Task: estimate the r2SCAN result for H5 K3 Zn1 (No. 140).
Answer: electronic dielectric constant 2.83, ionic part of the relative permittivity 4.96, refractive index 1.68, Δn 0.018, sub-gap reflectivity R 0.065 and electronic polarizability volume 14.0 Å³ per formula unit

Task: estimate the r2SCAN and r2SCAN+rVV10 result for silicon ditelluride (No. 122).
Answer: electronic dielectric constant 8.14, ionic part of the relative permittivity 1.84, refractive index 2.85, Δn 0.024, sub-gap reflectivity R 0.231 and electronic polarizability volume 16.7 Å³ per formula unit

Task: estimate the r2SCAN and r2SCAN+rVV10 result for Cu2 Ga2 S1 Te3 (No. 5).
Answer: electronic dielectric constant 10.7, ionic part of the relative permittivity 2.18, refractive index 3.27, Δn 0.063, sub-gap reflectivity R 0.282 and electronic polarizability volume 35.8 Å³ per formula unit

Task: estimate the r2SCAN result for LaAuSn (F-43m).
Answer: electronic dielectric constant 25.7, ionic part of the relative permittivity 0.47, refractive index 5.07, Δn 0.000, sub-gap reflectivity R 0.449 and electronic polarizability volume 18.0 Å³ per formula unit

Q: What does r2SCAN and r2SCAN+rVV10 give for BaInAlTe4 (P4/nbm)?
A: The electronic dielectric constant is 6.83, the ionic part of the relative permittivity is 3.24, the refractive index is 2.61, the Δn is 0.350, the sub-gap reflectivity R is 0.199 and the electronic polarizability volume is 40.9 Å³ per formula unit.

Q: What does HSE06 give for cadmium titanate (No. 26)?
A: The electronic dielectric constant is 5.52, the refractive index is 2.35, the Δn is 0.031, the sub-gap reflectivity R is 0.162 and the electronic polarizability volume is 7.91 Å³ per formula unit.

Q: What does r2SCAN+U and HSE06 give for Ba2VO4 (Pnma) (remark: has imaginary modes)?
A: The electronic dielectric constant is 3.75, the refractive index is 1.94, the Δn is 0.071, the sub-gap reflectivity R is 0.102, the electronic polarizability volume is 13.7 Å³ per formula unit and the maximum polar LO phonon wavenumber is 806 cm^-1.

Task: estimate the HSE06 result for K2BaMo2O8 (R-3m).
Answer: electronic dielectric constant 2.87, refractive index 1.69, Δn 0.049, sub-gap reflectivity R 0.066 and electronic polarizability volume 20.4 Å³ per formula unit

Task: estimate the HSE06 result for Cs1 I3 Ni1 (No. 194).
Answer: electronic dielectric constant 4.17, refractive index 2.04, Δn 0.101, sub-gap reflectivity R 0.117 and electronic polarizability volume 22.7 Å³ per formula unit

Task: estimate the r2SCAN result for Cd1 O4 Zn3 (No. 31).
Answer: electronic dielectric constant 4.99, ionic part of the relative permittivity 5.04, refractive index 2.23, Δn 0.005, sub-gap reflectivity R 0.145 and electronic polarizability volume 13.9 Å³ per formula unit

Task: estimate the HSE06 result for Ba1 La2 O7 W1 (No. 14).
Answer: electronic dielectric constant 4.30, refractive index 2.07, Δn 0.037, sub-gap reflectivity R 0.122 and electronic polarizability volume 20.2 Å³ per formula unit

Task: estimate the HSE06 result for S1 Te4 Zn5 (No. 44).
Answer: electronic dielectric constant 6.99, refractive index 2.64, Δn 0.014, sub-gap reflectivity R 0.204 and electronic polarizability volume 41.6 Å³ per formula unit

Q: What does HSE06 give for YCuF6 (R-3)?
A: The electronic dielectric constant is 2.58, the refractive index is 1.61, the Δn is 0.035, the sub-gap reflectivity R is 0.054 and the electronic polarizability volume is 9.07 Å³ per formula unit.

Task: estimate the HSE06 result for F3 In1 Mn1 (No. 2).
Answer: electronic dielectric constant 3.86, refractive index 1.96, Δn 0.497, sub-gap reflectivity R 0.106 and electronic polarizability volume 9.35 Å³ per formula unit

Task: estimate the HSE06 result for WO3N2H4 (P3221).
Answer: electronic dielectric constant 3.46, refractive index 1.86, Δn 0.132, sub-gap reflectivity R 0.091 and electronic polarizability volume 9.44 Å³ per formula unit

Task: estimate the r2SCAN result for Y3SbO7 (Cmcm).
Answer: electronic dielectric constant 3.92, ionic part of the relative permittivity 20.6, refractive index 1.98, Δn 0.007, sub-gap reflectivity R 0.108 and electronic polarizability volume 17.1 Å³ per formula unit